DFT results

Th4B2C4O (space group C2/m, #12) was studied in DFT (r2SCAN), where its spin polarisation of the current, negative for the minority spin equals 0.00 %, its lowest plasma frequency of any direction equals 1.68 eV, its highest plasma frequency of any direction equals 2.37 eV, its resistivity times mean free path equals 39.7 10⁻¹⁶ Ω m², its resistivity times mean free path, along the best axis equals 33.1 10⁻¹⁶ Ω m² and its resistivity times mean free path, along the worst axis equals 57.3 10⁻¹⁶ Ω m².

ordered Ga0.2Al0.8 (space group R-3m, #166) was studied in DFT (r2SCAN), where its spin polarisation of the current, negative for the minority spin equals 0.00 %, its lowest plasma frequency of any direction equals 11.21 eV, its highest plasma frequency of any direction equals 11.37 eV, its resistivity times mean free path equals 5.9 10⁻¹⁶ Ω m², its resistivity times mean free path, along the best axis equals 5.9 10⁻¹⁶ Ω m² and its resistivity times mean free path, along the worst axis equals 6.0 10⁻¹⁶ Ω m².

TiWNi6 (space group P-6m2, #187) was studied in DFT (r2SCAN), where its spin polarisation of the current, negative for the minority spin equals 0.00 %, its lowest plasma frequency of any direction equals 3.15 eV, its highest plasma frequency of any direction equals 3.17 eV, its resistivity times mean free path equals 17.9 10⁻¹⁶ Ω m², its resistivity times mean free path, along the best axis equals 16.7 10⁻¹⁶ Ω m² and its resistivity times mean free path, along the worst axis equals 18.6 10⁻¹⁶ Ω m².

Within DFT (r2SCAN), Sr2CuGa (space group Amm2, #38) is found to have a spin polarisation of the current, negative for the minority spin of 0.00 %, a lowest plasma frequency of any direction of 1.74 eV, a highest plasma frequency of any direction of 5.20 eV, a resistivity times mean free path of 20.4 10⁻¹⁶ Ω m², a resistivity times mean free path, along the best axis of 10.2 10⁻¹⁶ Ω m² and a resistivity times mean free path, along the worst axis of 63.4 10⁻¹⁶ Ω m².

La2Rh3Bi2 (space group I213) was studied in r²SCAN+rVV10, where its spin polarisation of the current, negative for the minority spin equals 0.00 %, its root-mean-square Fermi velocity equals 2.31 10⁵ m/s, its lowest plasma frequency of any direction equals 1.50 eV, its resistivity times mean free path equals 56.9 10⁻¹⁶ Ω m², its resistivity times mean free path, along the best axis equals 56.9 10⁻¹⁶ Ω m² and its resistivity times mean free path, along the worst axis equals 56.9 10⁻¹⁶ Ω m².

IrBe2 (space group Cmcm, #63) was studied in r²SCAN+rVV10, where its spin polarisation of the current, negative for the minority spin equals 0.00 %, its root-mean-square Fermi velocity equals 8.46 10⁵ m/s, its lowest plasma frequency of any direction equals 4.57 eV, its resistivity times mean free path equals 12.5 10⁻¹⁶ Ω m², its resistivity times mean free path, along the best axis equals 7.5 10⁻¹⁶ Ω m² and its resistivity times mean free path, along the worst axis equals 19.4 10⁻¹⁶ Ω m².

KLaTiNbO6 (space group F-43m, #216) was studied in DFT (r2SCAN), where its spin polarisation of the current, negative for the minority spin equals 0.00 %, its lowest plasma frequency of any direction equals 3.50 eV, its highest plasma frequency of any direction equals 3.50 eV, its resistivity times mean free path equals 20.4 10⁻¹⁶ Ω m², its resistivity times mean free path, along the best axis equals 20.4 10⁻¹⁶ Ω m² and its resistivity times mean free path, along the worst axis equals 20.4 10⁻¹⁶ Ω m².